Calculated properties

Formula & Symmetry & Functional & Result \\
\hline
PbTaSbO6 & P-31c & r²SCAN & electron band mass 0.53 m0 \\
Sr4OCl6 (strontium oxychloride) & P6_3mc & r2SCAN+rVV10 & minimum strontium–oxygen bond distance d_min 2.34 Å; minimum strontium–chlorine bond distance d_min 2.96 Å \\
Tl4SeI2 & Pbam & r2SCAN+rVV10 & minimum thallium–selenium bond distance d_min 3.03 Å; minimum thallium–iodine bond distance d_min 3.42 Å \\
BaLaAg2 & P4/mmm & r²SCAN & minimum lanthanum–silver bond distance d_min 3.23 Å; minimum barium–silver bond distance d_min 3.65 Å \\